First-principles data

Within r2SCAN+rVV10, GeSb4S4 (space group P-3m1) is found to have a unit-cell volume of 226.8 Å³ and a number of atoms in the cell of 9.